Crystal  Space group  System  Theory  Remark  Formation energy per atom [eV/atom]  experiment
CdSb2  Pa-3, no. 205  -  TPSS  -  0.16  -
AgGaSn3  C2/m, no. 12  -  r2SCAN meta-GGA  -  0.17  -
LaAu4Ga4  P4_2/nmc, no. 137  -  r2SCAN meta-GGA  -  -0.47  -
Ba3HfTi2N6  P4/nmm, no. 129  -  r2SCAN meta-GGA  -  -1.53  -
InP0.244As0.756  F-43m, no. 216  disordered solid solution  r2SCAN+rVV10  -  -0.36  -
Cu2Mg7O9  P-1  -  r2SCAN meta-GGA  -  -2.44  -
HfNbZn2  Fm-3m, no. 225  -  DFT-LDA  -  -0.05  -
La2AgCuSi2  P-6m2, no. 187  -  vdW-DF3-opt2  -  -0.59  -
Ag2SnAs2  P-3m1, no. 164  -  DFT-LDA  doubtful: it includes the strain energy of another functional's geometry  0.12  -
W6SiAs  Pm-3  -  r2SCAN-L  -  0.24  -
RhGeAs  Pmn2_1, no. 31  no spin  r2SCAN meta-GGA  -  -0.43  -
TaAl  Cmmm, no. 65  -  DFT-LDA  -  -0.23  TaAl (phase not stated): formation enthalpy = -19.2 kcal/mol (298 K)
NbNi5Pt6  Cmmm, no. 65  -  r2SCAN meta-GGA  -  -0.30  -
NbCoSn  F-43m  -  r2SCAN meta-GGA  -  -0.30  -
Pu2Br3F2  C2/m, no. 12  -  r2SCAN+rVV10  -  -2.75  -
AuNbF10  P-1, no. 2  -  r2SCAN+rVV10  -  -2.17  -